Within DFT-r2SCAN, the quartz-type gallium orthoarsenate(01-12) surface (top layer O, then O) is found to have a vertical relaxation of surface oxygen (negative towards the centre of the slab) of -0.90 Å.
the Mg1 Na2 O8 P2 Sr1(102) surface (C2/c) (top layer Na (out of Na2SrMgO2), then O, O, O, P, NaSrMgO2 (out of Na2SrMgO2) and P) was studied in DFT-r2SCAN, where its vertical relaxation of surface sodium (negative towards the centre of the slab) equals -0.34 Å.
Within DFT-r2SCAN, the triclinic rubidium niobate(01-1) surface (top layer a half layer of Rb, then O) is found to have a vertical relaxation of surface rubidium (negative towards the centre of the slab) of -0.06 Å.
Within DFT-r2SCAN, the Ge2 Li1 Pr1(100) surface (Pnma) (top layer Li, then Pr) is found to have a vertical relaxation of surface lithium (negative towards the centre of the slab) of 0.01 Å.
The (0001) surface of 2H-MoSe2 (P63/mmc) (ending in Se over Mo) was studied in r²SCAN+rVV10, where its vertical relaxation of surface selenium (negative towards the centre of the slab) equals 0.00 Å.
the Ag2 In2 S1 Te3(001) surface (C2) (top layer a half layer of Te, then Ag) was studied in r²SCAN+rVV10, where its vertical relaxation of surface tellurium (negative towards the centre of the slab) equals 0.19 Å.
the scandium monosulfide(10-11) surface (P63/mmc) (top layer a half layer of S, then S and Sc) was studied in DFT-r2SCAN, where its vertical relaxation of surface sulfur (negative towards the centre of the slab) equals 0.04 Å.
Within DFT-r2SCAN, the Cu1 O8 V3(001) surface (P-1) (top layer a half layer of Cu, then O) is found to have a vertical relaxation of surface copper (negative towards the centre of the slab) of -0.43 Å.
the As2 Cs4 Mn1 S8(001) surface (P-1) (top layer Cs, then MnS) was studied in r²SCAN+rVV10, where its vertical relaxation of surface cesium (negative towards the centre of the slab) equals -0.13 Å.
the Te2 Y1(001) surface (P4/nmm) (top layer Te, then Y) was studied in r²SCAN+rVV10, where its vertical relaxation of surface tellurium (negative towards the centre of the slab) equals 0.10 Å.
The (100) surface of YInO3 (Pnma) (ending in 2 O over YO) was studied in DFT-r2SCAN, where its vertical relaxation of surface oxygen (negative towards the centre of the slab) equals -0.31 Å.
the perovskite strontium hafnium sulfide(100) surface (Pnma) (top layer 2 S, then Sr) was studied in DFT-r2SCAN, where its vertical relaxation of surface sulfur (negative towards the centre of the slab) equals -0.15 Å.
the syngenite K2Ca(SO4)2·H2O(001) surface (top layer O, then O and S) was studied in DFT-r2SCAN, where its vertical relaxation of surface oxygen (negative towards the centre of the slab) equals -0.08 Å.
the B1 N2 Zr4(100) surface (Cmcm) (top layer B1 N2 Zr4, then B1 N2 Zr4) was studied in DFT-r2SCAN, where its vertical relaxation of surface boron (negative towards the centre of the slab) equals -0.29 Å and its vertical relaxation of surface nitrogen (negative towards the centre of the slab) equals -0.18 Å.
the Cu1 La1 Zn2(010) surface (Cmcm) (top layer La, then 2 Zn) was studied in DFT-r2SCAN, where its vertical relaxation of surface lanthanum (negative towards the centre of the slab) equals -0.01 Å.
Within DFT-r2SCAN, the Ni1 Si2 Tb3(001) surface (Pnma) (top layer Tb, then Si) is found to have a vertical relaxation of surface terbium (negative towards the centre of the slab) of -0.11 Å.
the Al1 Cs6 K3 Sb4(10-12) surface (P63/mmc) (top layer a half layer of Cs, then Sb, 2 K, Cs, 2 Cs, K, Al, 2 Cs, 2 Sb and 2 Sb) was studied in r²SCAN+rVV10, where its vertical relaxation of surface cesium (negative towards the centre of the slab) equals 0.05 Å.
The (011) surface of CsReO4 (Pnma) (ending in half a plane of O over Re, half a plane of O and O) was studied in DFT-r2SCAN, where its vertical relaxation of surface oxygen (negative towards the centre of the slab) equals -0.16 Å.
the Al1 P1 Pt5(001) surface (P4/mmm) (top layer a half layer of P, then 2 Pt) was studied in DFT-r2SCAN, where its vertical relaxation of surface phosphorus (negative towards the centre of the slab) equals -0.29 Å.
Within DFT-r2SCAN, the ordered Hg0.5Zn0.5S(112) surface (P-4m2) (top layer S, then HgZn) is found to have a vertical relaxation of surface sulfur (negative towards the centre of the slab) of 0.12 Å.
Within DFT-r2SCAN, the (001) surface of Nb2CoSi2 (Immm) (ending in Nb over CoSi2) is found to have a vertical relaxation of surface niobium (negative towards the centre of the slab) of -0.23 Å.
Within DFT-r2SCAN, the (100) surface of Mg5Zn (P4/mmm) (ending in half a plane of Mg2Zn over 3 Mg) is found to have a vertical relaxation of surface magnesium (negative towards the centre of the slab) of -0.11 Å and a vertical relaxation of surface zinc (negative towards the centre of the slab) of -0.37 Å.
Within DFT-r2SCAN, the B4 Mn3(112) surface (Immm) (top layer B, then MnB) is found to have a vertical relaxation of surface boron (negative towards the centre of the slab) of -0.07 Å.
the Ni3 Pt1(110) surface (Pmmm) (top layer Ni3 Pt1, then Ni3 Pt1) was studied in DFT-r2SCAN, where its vertical relaxation of surface nickel (negative towards the centre of the slab) equals -0.06 Å and its vertical relaxation of surface platinum (negative towards the centre of the slab) equals 0.04 Å.
the ZrCuSiAs-type LaMnAsO(101) surface (top layer La, then MnO) was studied in DFT-r2SCAN, where its vertical relaxation of surface lanthanum (negative towards the centre of the slab) equals -0.21 Å.
Within DFT-r2SCAN, the In3 La4 Zn1(110) surface (P4/mmm) (top layer In3 La4 Zn1, then In3 La4 Zn1) is found to have a vertical relaxation of surface lanthanum (negative towards the centre of the slab) of 0.13 Å, a vertical relaxation of surface indium (negative towards the centre of the slab) of -0.21 Å and a vertical relaxation of surface zinc (negative towards the centre of the slab) of -0.27 Å.
the Ag1 As1 Sr1(10-12) surface (P63/mmc) (top layer AgAs, then 2 Sr) was studied in DFT-r2SCAN, where its vertical relaxation of surface silver (negative towards the centre of the slab) equals -0.07 Å and its vertical relaxation of surface arsenic (negative towards the centre of the slab) equals -0.18 Å.
Within DFT-r2SCAN, the B9 Cs4 S9(001) surface (P-1) (top layer Cs, then S and Cs) is found to have a vertical relaxation of surface cesium (negative towards the centre of the slab) of -0.06 Å.
Within DFT-r2SCAN, the rubidium tetrafluoroborate(210) surface (Pnma) (top layer F, then F and RbBF2) is found to have a vertical relaxation of surface fluorine (negative towards the centre of the slab) of -0.02 Å.
Within DFT-r2SCAN, the Ga2 La1 Rh3(11-21) surface (P6/mmm) (top layer a half layer of Rh, then LaRh2Ga2) is found to have a vertical relaxation of surface rhodium (negative towards the centre of the slab) of -0.55 Å.
The (210) surface of rock-salt MgS (Fm-3m) (ending in half a plane of MgS over MgS) was studied in DFT-r2SCAN, where its vertical relaxation of surface magnesium (negative towards the centre of the slab) equals -0.19 Å and its vertical relaxation of surface sulfur (negative towards the centre of the slab) equals 0.10 Å.
The (001) surface of Mg5Pd6Si (Cmmm) (ending in half a plane of Mg over 3 Pd) was studied in DFT-r2SCAN, where its vertical relaxation of surface magnesium (negative towards the centre of the slab) equals -0.16 Å.